Compound & Symmetry & Method & Result \\
\hline
Pd2Zn2In & P4/mbm & DFT-r2SCAN & interband ε2 (3 eV) 9.5; interband ε2 (5 eV) 5.9 \\
LaIrAs & I41md & DFT-r2SCAN & interband ε2 (0.5 eV) 20; interband ε2 (0.75 eV) 18; interband ε2 (1 eV) 22; interband ε2 (1.25 eV) 22; interband ε2 (1.5 eV) 18; interband ε2 (2 eV) 18 \\
NiCu12Au3 & P4/mmm & DFT-r2SCAN & interband ε2 (0.5 eV) 200; interband ε2 (0.75 eV) 61; interband ε2 (1 eV) 29; interband ε2 (1.25 eV) 17; interband ε2 (1.5 eV) 11; interband ε2 (2 eV) 11 \\
SrRh2Sb & R-3m & DFT-r2SCAN & interband ε2 (0.5 eV) 20; interband ε2 (0.75 eV) 33; interband ε2 (1 eV) 29; interband ε2 (1.25 eV) 15; interband ε2 (1.5 eV) 11; interband ε2 (2 eV) 11 \\
Sr3Mg4 & I4/mmm & DFT-r2SCAN & interband ε2 (0.5 eV) 51; interband ε2 (0.75 eV) 35; interband ε2 (1 eV) 34; interband ε2 (1.25 eV) 19; interband ε2 (1.5 eV) 15; interband ε2 (2 eV) 10 \\
CaMgIn2 & P4/mmm & DFT-r2SCAN & interband ε2 (0.5 eV) 41; interband ε2 (0.75 eV) 36; interband ε2 (1 eV) 38; interband ε2 (1.25 eV) 37; interband ε2 (1.5 eV) 28; interband ε2 (2 eV) 14 \\
BaCuAl2 & R-3m & DFT-r2SCAN & interband ε2 (0.5 eV) 27; interband ε2 (0.75 eV) 17; interband ε2 (1 eV) 16; interband ε2 (1.25 eV) 14; interband ε2 (1.5 eV) 11; interband ε2 (2 eV) 11 \\
Y5Ag2Bi & I4/mcm & DFT-r2SCAN & interband ε2 (0.5 eV) 56; interband ε2 (0.75 eV) 50; interband ε2 (1 eV) 39; interband ε2 (1.25 eV) 25; interband ε2 (1.5 eV) 18; interband ε2 (2 eV) 11 \\
Ba2Pd6SnAs & R-3m & DFT-r2SCAN & interband ε2 (0.5 eV) 34; interband ε2 (0.75 eV) 35; interband ε2 (1 eV) 20; interband ε2 (1.25 eV) 14; interband ε2 (1.5 eV) 16; interband ε2 (2 eV) 15 \\
CaYAuSi3 & Fmmm & DFT-r2SCAN & interband ε2 (3 eV) 13; interband ε2 (5 eV) 7.9 \\
Zr6SnSb & Amm2 & DFT-r2SCAN & interband ε2 (3 eV) 14; interband ε2 (5 eV) 10 \\
La15Mg4In & P4/mmm & DFT-r2SCAN & interband ε2 (3 eV) 7.6; interband ε2 (5 eV) 4.8 \\
ScCoAl2 & Cmcm & DFT-r2SCAN & interband ε2 (3 eV) 11; interband ε2 (5 eV) 8.4 \\
Ba2NiSb2 & C2/m & r2SCAN+rVV10 & interband ε2 (0.5 eV) 14; interband ε2 (0.75 eV) 6.3; interband ε2 (1 eV) 6.0; interband ε2 (1.25 eV) 15; interband ε2 (1.5 eV) 15; interband ε2 (2 eV) 9.6 \\
La3Cu2In & P4/mmm & DFT-r2SCAN & interband ε2 (3 eV) 9.3; interband ε2 (5 eV) 7.2 \\
Sr2Pd3AgSn4 & P-4m2 & DFT-r2SCAN & interband ε2 (3 eV) 4.5; interband ε2 (5 eV) 6.1 \\